DFT results

## C34H44 (P-1, No. 2)
r2SCAN+rVV10 results
C24: 1.5 GPa
C25: 0.1 GPa
C26: 2.5 GPa
C34: 0.3 GPa
C35: 2.5 GPa
C36: 2.0 GPa

## CsLiNpS3 (Cmcm, No. 63)
HSE06 results
calculated bandgap: 2.63 eV